DFT results

## niobyl phosphate (NbPO5) in #129
SevenNet-l3i5+D3(BJ) (machine-learned potential) results
unit-cell volume (Z = 2): 173.9 Å³

## Er3Al5O12 garnet
AM05 results
conventional cell volume: 1702 Å³
number of atoms in the cell: 160

## MgV2F8 in #139
PBE+U results
volume of the unit cell: 244.0 Å³
number of atoms in the cell: 22
volume per atom: 11.09 Å³

## Ta3CN2 in #38
PET-OMat-S (machine-learned potential) results
unit cell volume: 282.1 Å³
number of atoms in the cell: 24

## ZrSnS2Se2 in #6
rev-vdW-DF2 results
unit cell volume (Z = 1): 147.5 Å³
volume per atom: 24.59 Å³

## EuRu4Sb12 in Im-3
r2SCANh results
volume of the unit cell (34 atoms): 806.1 Å³
volume per atom: 23.71 Å³

## DyOs2AlC in #63
r2SCAN results
cell volume: 314.6 Å³
number of formula units Z: 4

## elemental tantalum (Ta) in #227
TM results
unit-cell volume (24 atoms): 443.0 Å³

## rock-salt yttrium monoselenide in #225
r2SCAN results
volume of the conventional unit cell: 191.0 Å³
number of atoms in the cell: 8
volume per atom: 23.88 Å³

## BaNbSbO6 in #149
PET-OMAD-S (machine-learned potential) results
cell volume V: 141.7 Å³
number of formula units Z: 1
volume per atom: 15.74 Å³

## FeSi-type PtGa
r2SCAN results
volume of the conventional unit cell (8 atoms): 119.0 Å³

## ScNb2Al4 in #139
r2SCAN results
cell volume V (14 atoms): 249.3 Å³

## Zn5S3SeTe in Imm2
PBEsol results
volume of the unit cell (20 atoms): 429.1 Å³
volume per atom: 21.46 Å³

## Ga3InN4 in P3m1
PET-MAD-S 1.6 (machine-learned potential) results
unit-cell volume: 99.10 Å³
number of atoms in the cell: 8

## CSi3O8 in #12
r2SCAN results
cell volume V: 183.3 Å³
number of formula units Z: 2

## Ti3Ni3GeSi2 in P-62m
PBEsol results
cell volume V (Z = 1): 117.5 Å³

## BaLa2Fe2O7 in I4/mmm
r2SCAN+rVV10 results
volume of the conventional unit cell: 317.5 Å³
number of atoms in the cell: 24

## HgZn2SeTe2 in #156
PET-OMat-S (machine-learned potential) results
cell volume V: 179.2 Å³
number of formula units Z: 1

## La5YBi6 in #12
r2SCAN+rVV10 results
unit cell volume: 851.8 Å³
number of atoms in the cell: 24

## hcp Co in P63/mmc
HISS results
remark: doubtful: it relaxed to a cell whose proportions differ from the given one's by over 8%
cell volume V: 24.50 Å³
number of atoms in the cell: 2
volume per atom: 12.25 Å³

## C14H20ClN in #4
r2SCAN+rVV10 results
cell volume: 622.8 Å³
number of formula units Z: 2

## HoGa in #63
optB86b-vdW results
unit cell volume (8 atoms): 184.2 Å³
volume per atom: 23.02 Å³

## Li2MgHgN2 in R3m
PBEsol results
cell volume V (hexagonal axes): 209.3 Å³
number of formula units Z: 3

## jalpaite (Ag3CuS2)
RPBE results
cell volume V: 1027 Å³
number of atoms in the cell: 48